Computed values

MnFe7 (R-3m) by DFT-r2SCAN => conventional cell volume (hexagonal axes) 291.1 Å³, number of formula units Z 3, volume per atom 12.13 Å³
TlPTeO5 (P-1) by DFT-r2SCAN => conventional cell volume 267.4 Å³, number of formula units Z 2